DFT results

## Ba₂(O₂)F₂ [P2₁/c, No. 14]
r2SCAN results
main component V_zz of the EFG tensor at Ba: -11.6 ×10²¹ V/m²
η_Q(Ba): 0.55
magnitude of the Ba quadrupole coupling constant: 66.1 MHz
highest Ba NQR frequency: 34.7 MHz
main component V_zz of the EFG tensor at O: 29.2 ×10²¹ V/m²
η_Q(O): 0.03

## Zr₂Ni₃ [Fdd2, No. 43]
r2SCAN results
main component V_zz of the EFG tensor at Zr: -3.27 ×10²¹ V/m²
η_Q(Zr): 0.72
magnitude of the Zr quadrupole coupling constant: 13.9 MHz
highest Zr NQR frequency: 3.86 MHz

## C₁₀H₁₂ClN₃O [P1̄, No. 2]
r2SCAN+rVV10 results
main component V_zz of the EFG tensor at O: -13.3 ×10²¹ V/m²
η_Q(O): 0.58
magnitude of the O quadrupole coupling constant: 8.24 MHz
highest O NQR frequency: 2.34 MHz
main component V_zz of the EFG tensor at Cl: -2.25 ×10²¹ V/m²
η_Q(Cl): 0.79

## BaZrAs [P4/nmm]
r2SCAN+rVV10 results
main component V_zz of the EFG tensor at Ba: -4.99 ×10²¹ V/m²
η_Q(Ba): 0.02
magnitude of the Ba quadrupole coupling constant: 28.5 MHz
highest Ba NQR frequency: 14.2 MHz
main component V_zz of the EFG tensor at Zr: 1.89 ×10²¹ V/m²

## RbPbPS4 [Pnma]
r2SCAN+rVV10 results
main component V_zz of the EFG tensor at P: 0.76 ×10²¹ V/m²
η_Q(P): 0.52

## CaCu2SiS4 [I-42m]
r2SCAN results
main component V_zz of the EFG tensor at Ca: 3.64 ×10²¹ V/m²
η_Q(Ca): 0.00
magnitude of the Ca quadrupole coupling constant: 3.60 MHz
highest Ca NQR frequency: 0.770 MHz
main component V_zz of the EFG tensor at Cu: 2.85 ×10²¹ V/m²
η_Q(Cu): 0.00

## Pt₅SnGe [P4/mmm, No. 123]
r2SCAN results
main component V_zz of the EFG tensor at Sn: 0.62 ×10²¹ V/m²
η_Q(Sn): 0.00
main component V_zz of the EFG tensor at Ge: 1.30 ×10²¹ V/m²
η_Q(Ge): 0.00
magnitude of the Ge quadrupole coupling constant: 6.18 MHz
highest Ge NQR frequency: 1.03 MHz

## LaMnGe₂ [P2₁/m, No. 11]
r2SCAN results
main component V_zz of the EFG tensor at La: 1.61 ×10²¹ V/m²
η_Q(La): 0.43
magnitude of the La quadrupole coupling constant: 8.04 MHz
highest La NQR frequency: 1.69 MHz
main component V_zz of the EFG tensor at Mn: 1.27 ×10²¹ V/m²
η_Q(Mn): 0.64

## Ca₂Zn₄InGe₃ [P4̄m2, No. 115]
r2SCAN results
main component V_zz of the EFG tensor at Ca: 1.17 ×10²¹ V/m²
η_Q(Ca): 0.43
magnitude of the Ca quadrupole coupling constant: 1.16 MHz
highest Ca NQR frequency: 0.243 MHz
main component V_zz of the EFG tensor at In: -14.9 ×10²¹ V/m²
η_Q(In): 0.00

## HfPdAg [Cmcm, No. 63]
r2SCAN results
main component V_zz of the EFG tensor at Hf: 5.18 ×10²¹ V/m²
η_Q(Hf): 0.14
magnitude of the Hf quadrupole coupling constant: 422 MHz
highest Hf NQR frequency: 90.3 MHz
main component V_zz of the EFG tensor at Pd: -7.35 ×10²¹ V/m²
η_Q(Pd): 0.33

## La₂Pd₅Zn₃ [Ibam, No. 72]
r2SCAN results
main component V_zz of the EFG tensor at La: -1.83 ×10²¹ V/m²
η_Q(La): 0.29
magnitude of the La quadrupole coupling constant: 9.14 MHz
highest La NQR frequency: 1.94 MHz

## Ba₂PbB₆O₁₂ [R3̄, No. 148]
r2SCAN results
main component V_zz of the EFG tensor at Ba: 10.2 ×10²¹ V/m²
η_Q(Ba): 0.00
magnitude of the Ba quadrupole coupling constant: 58.5 MHz
highest Ba NQR frequency: 29.2 MHz
main component V_zz of the EFG tensor at Pb: -14.2 ×10²¹ V/m²
η_Q(Pb): 0.00

## Ag₂Sc₂US₆ [C2/m, No. 12]
r2SCAN results
main component V_zz of the EFG tensor at Ag: 11.0 ×10²¹ V/m²
η_Q(Ag): 0.66
main component V_zz of the EFG tensor at Sc: -0.74 ×10²¹ V/m²
η_Q(Sc): 0.88
magnitude of the Sc quadrupole coupling constant: 3.96 MHz
highest Sc NQR frequency: 0.778 MHz

## LiAtO₃ [P6₃, No. 173]
r2SCAN results
main component V_zz of the EFG tensor at O: 12.5 ×10²¹ V/m²
η_Q(O): 0.35
magnitude of the O quadrupole coupling constant: 7.72 MHz
highest O NQR frequency: 2.26 MHz

## LaMnCoGe₂ [I4̄m2, No. 119]
r2SCAN results
main component V_zz of the EFG tensor at Ge: 9.95 ×10²¹ V/m²
η_Q(Ge): 0.65
magnitude of the Ge quadrupole coupling constant: 47.2 MHz
highest Ge NQR frequency: 7.58 MHz

## LaCuC [C2/m]
r2SCAN results
main component V_zz of the EFG tensor at La: -11.6 ×10²¹ V/m²
η_Q(La): 0.43
magnitude of the La quadrupole coupling constant: 57.9 MHz
highest La NQR frequency: 12.2 MHz
main component V_zz of the EFG tensor at Cu: 5.63 ×10²¹ V/m²
η_Q(Cu): 0.37

## YBi₂O₄Br [P4/mmm, No. 123]
r2SCAN results
main component V_zz of the EFG tensor at O: 6.49 ×10²¹ V/m²
η_Q(O): 0.90
magnitude of the O quadrupole coupling constant: 4.02 MHz
highest O NQR frequency: 1.08 MHz
main component V_zz of the EFG tensor at Br: 4.06 ×10²¹ V/m²
η_Q(Br): 0.00

## BaSrPd [C2/m, No. 12]
r2SCAN+rVV10 results
main component V_zz of the EFG tensor at Ba: -1.51 ×10²¹ V/m²
η_Q(Ba): 0.09
magnitude of the Ba quadrupole coupling constant: 8.62 MHz
highest Ba NQR frequency: 4.32 MHz
main component V_zz of the EFG tensor at Sr: 0.28 ×10²¹ V/m²
η_Q(Sr): 0.36

## Ba₂SrIn₂Sb₄ [C2/m, No. 12]
r2SCAN+rVV10 results
main component V_zz of the EFG tensor at Ba: 3.25 ×10²¹ V/m²
η_Q(Ba): 0.45
magnitude of the Ba quadrupole coupling constant: 18.6 MHz
highest Ba NQR frequency: 9.59 MHz
main component V_zz of the EFG tensor at Sr: 5.09 ×10²¹ V/m²
η_Q(Sr): 0.13

## Tl₂PuBr₆ [P2₁/c, No. 14]
r2SCAN+U results
main component V_zz of the EFG tensor at Tl: -3.64 ×10²¹ V/m²
η_Q(Tl): 0.40